YNiRh2 (space group R-3m)
functional: r2SCAN
density of electronic states at εF: 0.60 per eV per atom

Zr4FeRu3 (space group P4/mmm)
functional: r2SCAN
density of electronic states at εF: 0.33 per eV per atom

La2Ni2Cu3 (space group C2/m)
functional: r2SCAN
density of electronic states at εF: 0.56 per eV per atom

TiNb10 (space group C2/m)
functional: r2SCAN
density of electronic states at εF: 1.44 per eV per atom

LaNi5In7 (space group Imm2)
functional: r2SCAN
density of electronic states at εF: 0.53 per eV per atom

Cu4Au4Sn (space group I4/m, #87)
functional: r2SCAN
density of electronic states at εF: 0.32 per eV per atom

EuRu2GeAs (space group I4mm, #107)
functional: r2SCAN
density of electronic states at εF: 0.62 per eV per atom

Pt7Zn12 (space group Pbam, #55)
functional: r2SCAN
density of electronic states at εF: 0.23 per eV per atom